Computed values

Formula & Space group & System & Theory & Remark & Result & lab value \\
\hline
tetragonal LiCd$_2$GaTe$_4$ (lithium cadmium gallium telluride) & No. 121 & - & LAK & doubtful: it includes the strain energy of another functional's geometry & formation energy -0.67 eV per atom & - \\
monoclinic intermetallic AgZn$_2$In$_2$ & No. 15 & - & DFT-r2SCAN & - & absorption of a small sphere in water (400 to 700 nm) 7.7 μm²/μm³; absorption of a small sphere in water (700 to 1350 nm) 1.9 μm²/μm³ & - \\
hexagonal Sc$_3$RhIn$_3$Si$_2$ (scandium rhodium indium silicide) & No. 189 & - & PET-OMAD-S (machine-learned potential) & without LO-TO splitting & highest zone-center phonon frequency 319 cm⁻¹ & - \\
C6H12N2PdS4 & P-1 & -1% biaxial strain in the (100) plane & DSH & - & computed smallest direct gap 5.023 eV & - \\
tetragonal Ba$_2$Ag$_2$NiO$_2$Se$_2$ & No. 139 & Ag vacancy diffusion, ion charge: 1, path: the easiest & HSE06 on a learned potential's paths & - & migration barrier 0.15 eV & - \\
orthorhombic K$_2$CuNbSe$_4$ (potassium copper niobium selenide) & No. 70 & - & r²SCAN+rVV10 shifted to the HSE06 gap & - & refractive index at long wavelengths 2.37; electronic permittivity 5.63; refractive index at 589 nm 2.62; birefringence at long wavelengths 0.221; birefringence at 589 nm 0.323; onset of direct absorption at 1 per μm 2.77 eV & - \\
tetragonal intermetallic Sc$_6$AgGa$_2$ & No. 136 & - & DFT-r2SCAN & - & field gradient Vzz (Ag) 1.46 ×10²¹ V/m²; field gradient's asymmetry (Ag) 0.80; field gradient Vzz (Ga) -2.25 ×10²¹ V/m²; field gradient's asymmetry (Ga) 0.91; quadrupole coupling size (Ga) 9.30 MHz; highest NQR line (Ga) 5.25 MHz & - \\
glassy Si$_{33.33}$O$_{66.67}$ & - & Ca interstitial defect, averaged over sites, Fermi level at the valence band maximum, referenced to fcc Ca & DFT-r2SCAN & the same calculation in HSE06 failed its lab check; a learned potential made the glass & formation energy (charge +2) -8.24 eV; formation energy (charge +1) -3.82 eV & - \\
LaCrO3 & Imma & - & r²SCAN+U & - & energy above hull 0.0 meV/atom; density 6.75 g/cm³ & LaCrO3 (Pnma): density 6770 kg/m³ (298 K, from lattice constants) \\
triclinic SrCaCl$_2$Br$_2$ & No. 2 & - & optB88-vdW & - & formation energy -2.61 eV per atom & - \\
β-Al$_x$In$_{1-x}$GaO$_3$ (x = 0.75)/β-(Al$_x$Ga$_{1-x}$)$_2$O$_3$ (x = 0.75) heterostructure, pseudomorphic on β-Al$_{0.5}$Ga$_{1.5}$O$_3$($\bar{2}$01) & - & - & a dielectric-dependent hybrid+SOC & - & electron barrier from the first layer into the second 0.726 eV; computed first layer's gap 5.602 eV; computed second layer's gap 6.791 eV & - \\
MnPdAu & Cm & - & DFT-r2SCAN & - & volume 15.8 Å³ per atom & - \\